* NiBaO3 (space group P63mc): sX-LDA computed maximum gap around the Fermi energy 3.124 eV, computed E_gap (HOMO-LUMO) 3.124 eV
* Sr3GeO5 (space group I4cm), neutral strontium vacancy defect, 4a site (0, 0, 0), Sr-rich conditions: DFT (r2SCAN) ΔEf 6.80 eV
* cubic RuAl (100) contact to tetragonal Ba2SnO4 (001): r2SCAN+rVV10 with HSE06 band edges (remark: this method failed a lab check: a barrier's change between two metals on one substrate) n-type SBH 1.11 eV, p-type SBH 3.31 eV
* ordered Sn0.5Ge0.5Bi2Se4 (space group Cm), atomically thin sheet, 2-layer: r2SCAN+D3(BJ) cleavage energy 0.35 J/m^2
* Ir2Hf (space group I41/amd): DFT (r2SCAN) unscreened plasma energy of the conduction electrons 4.83 eV, lowest of the three principal unscreened plasma energies 2.99 eV, lowest-energy plasmon 14.62 eV, solar absorptance at zero transmittance 43 %, T_lum (film thickness 10 nm) 18 %, spectral extent of optical hyperbolicity 0.00 eV
* TiAl4O8 (space group C2/m), negative charge carriers (e⁻): HSE06+SOC peak relaxation-time-normalized power factor at room temperature 17 ×10¹⁰ W/(m K² s), peak relaxation-time-normalized power factor at 600 K 23 ×10¹⁰ W/(m K² s), peak relaxation-time-normalized power factor at 900 K 27 ×10¹⁰ W/(m K² s)
* 2H-WSe2: HSE06+SOC intrinsic charge-carrier density (ni, 900 K) 2.6e+16 per cm³
* RhMgY (space group P-62m): DFT (r2SCAN) ρλ along the worst axis 20.4 ×10⁻¹⁶ Ω m²
* Cr2Mo (space group P63/mmc), neutral interstitial carbon atom, 36-atom host supercell: hybrid DFT (HSE06) N(E) within ~0.4 eV of EF 0.728 states/eV per atom
* MgAg3Rb3Br8 (space group R-3m): hybrid DFT (HSE06) computed min. direct gap 3.87 eV, computed band-gap energy (incl. SOC) 3.70 eV
* Co3ZnO7 (space group R-3): r2SCAN+U Zn-projected mean phonon frequency 184 cm-1, Co-projected mean phonon frequency 351 cm-1, O-projected mean phonon frequency 504 cm-1
* PuPaCa2O8 (space group Cmmm): DFT (r2SCAN) electron effective mass 8.30 m0